DFT results

Sr7Nb6O21 (R-3) was studied in r2SCAN, where its lightness in the CIE L*a*b* color space equals 35, its a* equals -3, its b* value equals -9 and its C* value in CIELAB color space equals 10. Within r2SCAN+rVV10, Y5Te6 (C2/m) is found to have a real relative permittivity (n² − k²) at 633 nm of 3.8 and an imaginary part of the dielectric function at 633 nm of 1.3. Within r2SCAN, RuRh5Al6 (Immm) is found to have a free-carrier plasma frequency of 4.25 eV, a √⟨v_F²⟩ of 7.80 ×10⁵ m/s, a product of resistivity and mean free path of 25.5 ×10⁻¹⁶ Ω m², a lowest Drude plasma frequency of 4.14 eV, a plasma frequency along the direction where it is highest of 4.46 eV and a figure of merit ρλ along the optimal transport axis of 23.8 ×10⁻¹⁶ Ω m². Co2Ni5Ir (Immm) was studied in r2SCAN with spin–orbit coupling, where its m_orb(Co) for M ∥ c equals 0.082 μ_B. Ag2ZnGeS2Te2 (Fmm2) (on the lattice of Ag2ZnSnS2Te2) was studied in PBEsol, where its lowest zone-center optical phonon frequency (negative if imaginary) equals 38.29 cm-1. AgZn2 (Fd-3m) was studied in r2SCAN, where its g(EF) equals 0.18 per eV per atom. Within r2SCAN+U, CuSO4 (P-42c) is found to have a calculated Eg of 1.56 eV. N on O's site in β-Sr2SiO4 (P21/c) (site 4e at 0.29 0.0 0.57, in the growth that favours it most) was studied in r2SCAN with HSE06 band edges, where its formation energy ΔEf with the Fermi level at the center of the bandgap equals 1.54 eV.